## orthorhombic KLiTiO3 (space group Cmcm)
DFT-r2SCAN results
electron density-of-states effective mass: 3.0 mₑ
effective conduction band density of states (300 K): 1.3e+20 cm⁻³
splitting between the lowest and second-lowest conduction bands: 0.81 eV
hole effective mass: 2.3 mₑ
hole DOS effective mass: 6.8 mₑ
effective density of states in the valence band at room temperature: 4.5e+20 cm⁻³

## Na3Si17 (space group Fd-3m)
vdW-DF-cx results
E_f: 0.0 eV atom⁻¹

## CaZnMn3Si5O15 (space group P-1)
r2SCAN+U results
G: 53.2 GPa
elastic modulus (E): 137 GPa
Poisson's coefficient ν: 0.29
volumetric mass density: 3.70 g/cm3
bulk modulus of elasticity: 109 GPa
universal anisotropy index (5G_V/GR + KV/KR − 6): 0.30

## triclinic Ca4Ti4O11 (space group P1)
DFT-r2SCAN results
atomic volume: 12 A^3/atom

## Li5Cr3(PO4)4 (space group P1)
r2SCAN+U results
TCW: -65 K

## triclinic C2H14Mn2N2O10P2 (space group P1)
r2SCAN+U+rVV10 and HSE06 results
max. thickness-shear k²: 6.7 %
largest thin-film piezoelectric coefficient e31,f: 0.44 C m⁻²
highest piezoelectric harvester figure of merit: 2.9 GPa

## OsBr6Cl2 (space group P21/c)
r2SCAN+rVV10 results
hole DOS effective mass: 5.0 mₑ
effective density of states in the valence band at room temperature: 2.8e+20 cm⁻³
splitting between the top valence band and the next same-spin band: 0.00 eV

## trigonal ZnTiTeO6 (space group P-31c), p-type conduction
r2SCAN + spin-orbit coupling results
remark: The holes are so heavy that they may hop rather than move in bands, which the calculation assumes
S (900 K, doping 1e+18 cm⁻³): 887 μV/K
S (900 K, doping 1e+19 cm⁻³): 689 μV/K
S (900 K, doping 1e+20 cm⁻³): 490 μV/K
S (900 K, doping 1e+21 cm⁻³): 291 μV/K

## rhombohedral La3Pt7Cu2 (space group R-3m)
DFT-r2SCAN results
Cu 3d orbital occupancy per atom: 9.7
band center ε_3d − EF of occupied Cu states: -2.82 eV

## monoclinic Ga2ScAl3N4P2 (space group Cm)
PET-OMAD-S (machine-learned potential) results
E_f: -0.7 eV atom⁻¹

## orthorhombic Ba2ZnAs2 (space group Ibam)
r2SCAN+rVV10 results
energy above the ground-state hull: 0.0 meV atom⁻¹
E_coh: 3.62 eV atom⁻¹
volumetric mass density: 5.39 g/cm3

## tetragonal NiOs2O6 (space group P4_2/mnm)
DFT-r2SCAN results
volumetric mass density: 9.45 g/cm3
signed distance to the hull of all other phases (positive above): -36 meV atom⁻¹
E_coh: 5.38 eV atom⁻¹

## monoclinic LiZr(CO3)(PO4) (space group P2_1)
DFT-r2SCAN results
energy above the ground-state hull: 57 meV atom⁻¹
E_coh: 5.97 eV atom⁻¹
volumetric mass density: 2.54 g/cm3

## rhombohedral BaMg2Sb2O8 (space group R-3)
DFT-r2SCAN results
harmonic mean of the directional hole effective masses: 1.741 mₑ

## monoclinic Hf5TaN6 (space group C2/m)
DFT-r2SCAN results
average Bader volume per Hf atom: 10.8 Å3
average Bader volume per Ta atom: 12.6 Å3
average Bader volume per N atom: 11.7 Å3

## orthorhombic Au5CdAl2 (space group Immm)
DFT-r2SCAN results
atomic volume: 18 A^3/atom

## monoclinic Ti9N (space group C2/m), double counting: fixed, bands: pbesol, kelvin: 600
PBEsol+DMFT at 600 K with a fixed double counting, paramagnetic results
DMFT spectral gap in the paramagnetic state: 0.0 eV
mass renormalisation factor within DMFT: 1.21
Sommerfeld parameter γ per f.u. in dynamical mean-field theory (DMFT): 26.0 mJ/(mol K²)
largest long-lived local moment along one axis in paramagnetic DMFT: 0.17 μB
largest single-axis instantaneous local moment from dynamical mean-field theory: 1.67 μB

## CsIn5S8 (space group C2/m)
DFT-r2SCAN results
E_f: -0.9 eV atom⁻¹

## orthorhombic CsRbPbBrI3 (space group Imm2)
DFT (LDA) results
remark: doubtful: it includes the strain energy of another functional's geometry
E_f: -1.4 eV atom⁻¹

## monoclinic La3RuI3 (space group P2_1/m)
HSE06 + spin-orbit coupling results
ni at room temperature: 6e+18 cm⁻³
ni at 600 K: 5.9e+19 cm⁻³
ni at 900 K: 1.6e+20 cm⁻³

## hexagonal La6CoTe2 (space group P-62m)
r2SCAN+rVV10 results
Co-site Vzz: 5.47 ×10²¹ V/m²
EFG asymmetry parameter η at the Co site: 0.17
absolute value of eQV_zz/h at the cobalt nucleus: 55.6 MHz
highest zero-field quadrupole resonance frequency of the Co nuclei: 11.9 MHz
Te-site Vzz: -7.63 ×10²¹ V/m²
EFG asymmetry parameter η at the Te site: 0.08

## tetragonal Ba2Ca2P2O (space group I4/mmm)
mBEEF results
computed lowest direct band-gap energy E_dir: 1.181 eV

## hexagonal Hf2ZnN (space group P6_3/mmc)
r2SCAN+rVV10 results
G: 97 GPa
elastic modulus (E): 241 GPa

## Sr2PtSbN (space group P4/mmm)
r2SCAN+rVV10 results
N(EF): 0.26 per eV per atom